{"formula": "cubic MgZrF₆", "case": "gap: HSE06, wavelength: 589, thickness: 500", "xc": "r²SCAN with independent particles and HSE06's gap, where absorption reaches 1 per μm", "optical absorption edge taken at α = 1 μm⁻¹ [eV]": 9.18}
{"formula": "monoclinic Ti₉SnO₂₀", "sg": "C2/m", "xc": "DFT-r2SCAN", "atomic volume [Å³ per atom]": 10.6}
{"formula": "ZrMo₂ Laves phase", "xc": "DFT-r2SCAN", "nearest-neighbour Mo–Mo distance [Å]": 2.69, "nearest-neighbour Zr–Mo distance [Å]": 3.15}
{"formula": "monoclinic Fe₂Rh₆Ir", "sg": "C2/m", "xc": "DFT-r2SCAN", "C44 [GPa]": 106, "C55 [GPa]": 81.8, "C66 [GPa]": 121, "C15 [GPa]": 2.9, "C25 [GPa]": -2.4, "C35 [GPa]": -4.0}
{"formula": "tetragonal YCrO₄(110) surface", "sg": "I4₁/amd", "case": "2 O termination above YCr", "xc": "DFT-r2SCAN", "surface energy per unit area [J m-2]": 0.80}
{"formula": "rhombohedral La₄Zn₃In", "sg": "R3̄m", "xc": "DFT-r2SCAN", "unscreened Drude plasma frequency ħω_p [eV]": 3.34, "unscreened plasma energy (minimum over polarisation directions) [eV]": 3.14, "lowest plasmon frequency [eV]": 11.70, "negative of the ratio of the real to the imaginary part of the permittivity at 633 nm": 0.16, "fraction of incident sunlight absorbed by an opaque specimen [%]": 39, "visible light transmittance of a 10 nm film [%]": 21}
{"formula": "monoclinic Rb₃CeAc₂Te₆", "sg": "C2/m", "xc": "r²SCAN+rVV10", "atomic volume [Å³ per atom]": 41.9}
{"formula": "tetragonal CdHgBeTe₃", "sg": "I4mm", "case": "at p = 1 GPa", "xc": "DFT-r2SCAN", "calculated bandgap energy [eV]": 0.00}
{"formula": "tetragonal LaRhBi₂", "sg": "P4/nmm", "xc": "r²SCAN+rVV10", "electronic density of states at the Fermi level N(EF) [per eV per atom]": 0.57}
{"formula": "MnBr2", "sg": "P-3m1", "xc": "rev-vdW-DF2", "a-axis lattice constant [Å]": 3.829, "cell parameter along the c axis [Å]": 6.221, "lab value": "a = 3.869 Å (CdI2 type)"}
{"formula": "Gd2Mo3O12", "sg": "Pba2", "case": "at 300 K", "xc": "DFT-r2SCAN", "frequency below which phonons contribute 50% of κL [cm^-1]": 27, "frequency below which phonons contribute 90% of κL [cm^-1]": 178}
{"formula": "rhombohedral Ra₂AcSbO₆", "sg": "R3̄", "xc": "DFT-r2SCAN", "convex hull distance ΔE_hull [meV/atom]": 0.0, "cohesive energy of the solid [eV/atom]": 5.37, "density [g/cm³]": 8.60, "ΔEf with SOC [eV/atom]": -2.756}
{"formula": "orthorhombic La₂CrO₅", "sg": "Pnma", "xc": "r²SCAN+U", "splitting between the top valence band and the next same-spin band [eV]": 0.00}
{"formula": "monoclinic C₁₀H₆Tl₂F₄N₄", "sg": "C2/m", "case": "at p = 3 GPa", "xc": "PBEsol+D3(BJ)", "calculated bandgap energy [eV]": 1.68}
{"formula": "Fe2WO6", "sg": "P-31m", "xc": "DFT-r2SCAN", "density [g/cm³]": 7.02, "energy relative to competing phases [meV/atom]": 75, "cohesive energy of the solid [eV/atom]": 5.71}
{"formula": "tetragonal CaMg₃SiN₄", "sg": "I4₁/a", "case": "Mg-site vacancy (VMg), 16f (0.02, 0.09, 0.06)", "xc": "r²SCAN with HSE06 band edges", "unpaired-spin count for q = +4": 0.00, "unpaired-spin count for q = +3": 1, "unpaired-spin count for q = -1": 1, "unpaired-spin count for q = -2": 0.00}
{"formula": "orthorhombic BaTi₄O₉", "sg": "Pmmn", "case": "electrons", "xc": "r²SCAN + SOC", "(PF/τ)_max (300 K) [×10¹⁰ W/(m K² s)]": 7.5, "(PF/τ)_max (600 K) [×10¹⁰ W/(m K² s)]": 14, "(PF/τ)_max (900 K) [×10¹⁰ W/(m K² s)]": 19}
{"formula": "Ba4Si2N4Br2ICl", "sg": "P1", "xc": "MACE-MPA-0 (machine-learned potential)", "shear modulus (VRH average) [GPa]": 11.04, "VRH Young's modulus [GPa]": 29.76, "Hill-averaged Poisson ratio": 0.348, "longitudinal sound velocity vl (polycrystalline) [km/s]": 3.414, "transverse sound velocity vt of the polycrystalline aggregate [km/s]": 1.650, "θD from the mean sound velocity [K]": 180.2}
{"formula": "C8H8N2S2", "sg": "P21/c", "xc": "r²SCAN+rVV10", "convex hull distance ΔE_hull [meV/atom]": 162, "cohesive energy of the solid [eV/atom]": 4.85, "density [g/cm³]": 1.54}
{"formula": "hexagonal CaP(112̄0) surface", "sg": "P6̄2m", "case": "Ca termination above 2 Ca and 6 P, from the bulk band edges", "xc": "DFT-HSE06", "remark": "The ionisation energy lies outside the usual range, so it may be wrong", "surface ionization potential (IP) [eV]": 1.91}
{"formula": "monoclinic C₅H₁₀CuO₆(101̄) surface", "sg": "P2₁", "case": "H (out of H₃O₄) termination above H₂O₄ (out of H₃O₄) and H, from the bulk band edges", "xc": "DFT-HSE06", "conduction band minimum below the vacuum level [eV]": 2.91}
{"formula": "film of delafossite CuCrO₂(011̄2) on perovskite KMgH₃(110)", "xc": "r²SCAN+rVV10", "interface separation energy [J m-2]": 0.91, "shortest nearest-neighbour distance across the interface [Å]": 1.66, "interfacial dipole [eV]": 0.81}
{"formula": "amorphous Ta50N30Si20", "xc": "DFT-r2SCAN", "remark": "a learned potential made the glass", "resistivity ρ at 300 K (Kubo-Greenwood) [uOhm cm]": 272}
{"formula": "tetragonal Tl₂Ba₂CaCu₂O₈", "sg": "I4/mmm", "xc": "r²SCAN+U", "Vzz(Ca) [×10²¹ V/m²]": -1.21, "EFG asymmetry parameter η at the Ca site": 0.00, "Ca quadrupolar coupling magnitude [MHz]": 1.19, "highest zero-field quadrupole resonance frequency of the Ca nuclei [MHz]": 0.255, "Vzz(Cu) [×10²¹ V/m²]": -3.35, "EFG asymmetry parameter η at the Cu site": 0.00}
{"formula": "cubic Ag₂CaGe", "sg": "Fm3̄m", "xc": "OFR2", "atomic volume [Å³ per atom]": 19.4}
{"formula": "orthorhombic Zr₆ZnIn₅", "sg": "Cmmm", "xc": "DFT-r2SCAN", "mean Bader charge on zirconium atoms [e]": 0.89, "mean Bader charge on zinc atoms [e]": -0.80, "mean Bader charge on indium atoms [e]": -0.91}
{"formula": "triclinic Li₂La₃AmSb₂O₁₂", "sg": "P1", "xc": "DFT-r2SCAN", "magnetic moment [μB per atom]": 0.30}
{"formula": "tetragonal ordered RbLiSe₀.₅S₀.₅", "sg": "P4mm", "xc": "r²SCAN+rVV10", "convex hull distance ΔE_hull [meV/atom]": 5, "cohesive energy of the solid [eV/atom]": 3.18, "density [g/cm³]": 3.34}
{"formula": "cubic Ba₂MnNbS₆", "sg": "Fm3̄m", "xc": "DFT-r2SCAN", "Vzz(Ba) [×10²¹ V/m²]": 0.02, "Vzz(S) [×10²¹ V/m²]": 6.72, "EFG asymmetry parameter η at the S site": 0.00, "S quadrupolar coupling magnitude [MHz]": 11.3, "highest zero-field quadrupole resonance frequency of the S nuclei [MHz]": 5.64}
{"formula": "tetragonal TaW₇", "sg": "P4/mmm", "xc": "PBEsol + SOC", "electrical resistivity along the a axis at 300 K [uOhm cm]": 5.9, "ρ (I ∥ c) at 300 K [uOhm cm]": 6.0}
{"formula": "monoclinic K₃SmAs₂S₈", "sg": "C2/c", "xc": "r²SCAN and r²SCAN+rVV10", "optical dielectric constant": 4.05, "ε_ion": 5.25, "refractive index n": 2.01, "optical birefringence": 0.203, "below-bandgap Fresnel reflectance": 0.113, "electronic polarizability αe [Å³ per formula unit]": 45.4}
{"formula": "Ba4TiN4", "sg": "P-1", "xc": "DFT-r2SCAN", "hole effective mass at 23° from the normal to the ac plane [m_0]": 0.95, "m*h (12° off [101]) [m_0]": 1.1, "m*h (26° off [101̄]) [m_0]": 3.0}